Computed values

DFT-r2SCAN predicts that La2HfPt3Ge4 (P-4m2) has a unscreened plasma energy of free electrons of 3.18 eV, a least unscreened plasma energy over polarisations of 1.13 eV, a lowest plasmon of 15.39 eV, a sunlight absorbed by an opaque piece of 48 %, a daylight through a 10 nm film of 27 % and a width of hyperbolic range of 0.00 eV.

PET-OMAD-S (machine-learned potential) predicts that CuZn2Al (No. 25) has a shear modulus (Hill average) of 31.18 GPa, a Young's modulus (Hill average) of 84.46 GPa, a Poisson's ratio (Hill average) of 0.354, a longitudinal speed of sound in a polycrystal of 4.510 km/s, a transverse speed of sound in a polycrystal of 2.143 km/s and an elastic Debye temperature of 301.2 K.

PBEsol+SOC gives PtNi5 (P-6m2) (+1.5% biaxial strain in the (0001) plane) a density of states within about 0.2 eV of the Fermi level of 1.992 states/eV per atom, a largest spin moment on one atom of 0.701 μB and a largest orbital moment on one atom, in size of 0.068 μB.

r2SCAN+rVV10 gives AgSnP2Se6 (No. 5) a resistivity times mean free path along worst axis of 77.8 ×10⁻¹⁶ Ω m².